Computed values

crystal & space group & system & method & remark & result \\
\hline
wurtz-stannite Li$_2$CdSiS$_4$ & - & silicon-on-lithium antisite & r2SCAN with HSE06 band edges & - & luminescence band width at 300 K for capture of an electron by the defect with charge +3 0.51 eV \\
Cs1 O6 Os1 Pa1 & No. 74 & - & hybrid DFT (HSE06) & - & computed energy band gap 0.8 eV \\
In2 N1 O1 Sc6 & No. 225 & - & DFT (r2SCAN) & - & heat of formation -1.5 eV/atom \\
Cr1 Ni8 V1 & No. 83 & (001) plane strained biaxially by -2.4% & SevenNet-0 (machine-learned potential) & - & lowest optical phonon frequency at Γ (imaginary shown as negative) 152.5 cm^-1 \\
crystalline IrNb/amorphous HfO$_2$, interfacial oxygen 7 nm⁻² & - & - & r2SCAN with HSE06 band edges & a learned potential made the glass; doubtful & E$_F$ − E$_v$ at the interface 3.318 eV \\
alpha-As2Te3 & C2/m & Te 3d core level, reference: NiTe2, in space group 164 & DFT (r2SCAN) & - & core-level-to-VBM binding energy difference 572.41 eV; binding energy shift ΔE$_B$ -0.21 eV; initial-state BE shift -0.51 eV; final-state screening contribution to the chemical shift 0.29 eV \\
Mg2TiSiN4 & Pmn21 & - & DFT (r2SCAN) & - & high-frequency edge of the phonon DOS 927 cm^-1; highest LO phonon frequency at Γ 927 cm^-1; average phonon frequency ⟨ω⟩ 475 cm^-1; Debye temperature θ$_D$ from the average phonon frequency 912 K; largest phonon DOS gap 16 cm^-1; phonon zero-point energy E$_{ZP}$ 88.4 meV/atom \\
RbInPo & Cmcm & (110) surface, 8.9 Å film & DFT (LDA) & - & surface IP 4.2 eV \\